Computed values

* SrCaAuSb (F-43m): PET-OMAD-S (machine-learned potential) unit-cell volume 434.9 Å³, number of atoms in the cell 16, volume per atom 27.18 Å³
* In14Sn5S26 (Cm): r2SCAN unit-cell volume (90 atoms) 2061 Å³
* PtN2O2 (R-3m): LDA (remark: doubtful: it relaxed to a cell whose proportions differ from the given one's by over 8%) unit-cell volume (hexagonal axes, Z = 3) 185.2 Å³
* Te (I4/mmm): PBE unit-cell volume 79.10 Å³, number of atoms in the cell 2
* Zn4S3Se (Cm): optB88-vdW unit-cell volume 338.9 Å³, number of atoms in the cell 16
* Mo2Ru2CoIrSi6 (Fmm2): PET-OMat-S (machine-learned potential) unit-cell volume 736.2 Å³, number of formula units Z 4
* Cu2GeS3 (Imm2): r2SCAN unit-cell volume 219.7 Å³, number of formula units Z 2
* Sn4GeS4Se6 (P3m1): HSE06+D3 unit-cell volume 368.6 Å³, number of formula units Z 1, volume per atom 24.57 Å³
* MgZn5S2Se4 (Cm): HSE06 unit-cell volume 540.7 Å³, number of atoms in the cell 24
* Re2NS2Cl11 (C2/c): r²SCAN+rVV10 unit-cell volume 1619 Å³, number of formula units Z 4
* ZnS (P63/mmc): PBEsol unit-cell volume (Z = 2) 64.00 Å³, volume per atom 16.00 Å³
* Zr2TiC3 (P-3m1): r2SCAN unit-cell volume 72.66 Å³, number of atoms in the cell 6
* C4H10N12O8 (C2/c): r²SCAN+D4 unit-cell volume (136 atoms) 1340 Å³
* Gd5Sn3O (P63/mcm): r2SCAN unit-cell volume 451.8 Å³, number of atoms in the cell 18
* Ba2MgInAu4Zn4 (C2/m): r2SCAN unit-cell volume (Z = 2) 547.0 Å³, volume per atom 22.79 Å³
* SrGeF6 (R-3m): r2SCAN unit-cell volume (hexagonal axes) 297.8 Å³, number of formula units Z 3